Simulation summary

Formula; Space group; Theory; Result
trigonal NaLiMgS2 (sodium lithium magnesium sulfide); P3m1; PET-OMat-S (machine-learned potential); "volume of the unit cell 99.35 Å³; number of atoms in the cell 5"
hexagonal YNi2Cu3 intermetallic; P6/mmm; r2SCAN; "volume of the unit cell 83.28 Å³; number of formula units Z 1"
rhombohedral Cd6ZnTe7 (cadmium zinc telluride); R3m; MACE-MPA-0 (machine-learned potential); volume of the unit cell (hexagonal axes, Z = 3) 1503 Å³
TiSi; P4/mmm; r2SCAN; volume of the unit cell (2 atoms) 28.61 Å³
KYS2; R-3m; HSE06; "volume of the unit cell (hexagonal axes) 310.7 Å³; number of formula units Z 3"
cubic NiAlIn intermetallic; F-43m; HSE06; "volume of the unit cell 207.2 Å³; number of atoms in the cell 12"
monoclinic Lu4Hf6Ga2N5 (lutetium hafnium gallium nitride); C2/m; PBEsol; "volume of the unit cell 533.5 Å³; number of atoms in the cell 34"
Zr3IrCoNiAl3; P-6; SevenNet-0 (machine-learned potential); "volume of the unit cell 149.5 Å³; number of formula units Z 1"